The (01-12) surface of Zr3Ru4Sb (R-3m) (ending in 2 Ru over 2 Zr) was studied in r2SCAN, where its work function equals 3.93 eV.

Within r2SCAN, the (111) facet of ZrFe$_2$Zn$_{20}$ (Fd-3m, #227) (top layer Zr, then 3 Zn) is found to have a work function of 4.02 eV.

The (101) facet of MgCuSb (Pnma, #62) was studied in r2SCAN, where its work function equals 3.42 eV.

Within r2SCAN, the (010) surface of Sr2Ag2Ge (C2/c) (6.0 Å film) is found to have a work function of 2.83 eV.

The (210) facet of TaRhGe (Pnma, #62) (top layer Ge, then Ta) was studied in r2SCAN, where its work function equals 4.63 eV.

The (001) facet of Mg$_3$PdIn (C2/m, #12) (film thickness 8.7 Å) was studied in SCAN+rVV10, where its work function equals 4.15 eV.

Within r2SCAN, the (01-13) facet of Sc$_4$Zr$_2$Tc$_3$Al$_3$ (P-3m1, #164) is found to have a work function of 3.80 eV.

The (113) facet of Mn$_2$FePt$_5$ (P4/mmm, #123) was studied in r2SCAN, where its work function equals 4.89 eV.

Within r2SCAN, the (010) facet of Na$_6$CdGe$_2$ (C2/m, #12) (film thickness 7.8 Å) is found to have a work function of 3.08 eV.

Within r2SCAN, the (111) facet of LiPdAl$_2$ (Fm-3m, #225) is found to have a work function of 3.37 eV.

Within r2SCAN+SOC, the (110) facet of Ba$_5$Zn$_4$Ga (P4/mmm, #123) (film thickness 11.3 Å) is found to have a work function of 2.45 eV.

The (10-11) surface of HfZrN2 (R-3m) (ending in half a plane of N over Hf) was studied in r2SCAN, where its work function equals 3.57 eV.